Simulation summary

Ru3Ga (Pm-3m, no. 221) was studied in revTPSS, where its unit cell volume equals 54.68 Å³, its number of formula units Z equals 1 and its volume per atom equals 13.67 Å³.
Within PET-MAD-S 1.6 (machine-learned potential), ordered PbSn2Se1.5Te1.5 (P2/m, no. 10) is found to have a unit cell volume of 369.6 Å³ and a number of atoms in the cell of 12.
RuSe2 (Pa-3) was studied in vdW-DF2, where its unit cell volume equals 241.3 Å³, its number of formula units Z equals 4 and its volume per atom equals 20.11 Å³.
Within r2SCAN+D3(BJ), K2NaGaAs2 (Ibam, no. 72) is found to have a unit cell volume (Z = 4) of 635.6 Å³ and a volume per atom of 26.48 Å³.
LaAuSn (P63/mmc) was studied in r²SCAN, where its unit cell volume (Z = 4) equals 323.2 Å³.
Mo2Al3 (I4/mmm, no. 139) was studied in PET-MAD-S 1.6 (machine-learned potential), where its unit cell volume equals 153.8 Å³ and its number of atoms in the cell equals 10.
Al3Ga2Sb2As3 (Cm, no. 8) was studied in PBEsol, where its unit cell volume equals 500.8 Å³ and its number of formula units Z equals 2.
Sc2RuAl (P4/mmm) was studied in PBE, where its unit cell volume equals 72.32 Å³, its number of atoms in the cell equals 4 and its volume per atom equals 18.08 Å³.
Within PBE, B20 MnGe is found to have a unit cell volume of 107.7 Å³ and a number of atoms in the cell of 8.
magnesite (MgCO3) (R-3c, no. 167) was studied in r²SCAN, where its unit cell volume (hexagonal axes, Z = 6) equals 276.9 Å³ and its volume per atom equals 9.230 Å³.
La3SmAl2 (Pmc21, no. 26) was studied in r²SCAN, where its unit cell volume (12 atoms) equals 361.9 Å³.
Within HSE06, Li3TaS3Te (R3m, no. 160) is found to have a unit cell volume (hexagonal axes, Z = 3) of 714.5 Å³.